Calculations on EuCu2Ga2 (P4/nmm) with PBEsol yield a unit cell volume of 173.6 Å³ and a number of atoms in the cell of 10.
With EAM (force field), we obtain for TiMo2Al (No. 40) a unit cell volume of 270.6 Å³, a number of formula units Z of 4 and a volume per atom of 16.91 Å³.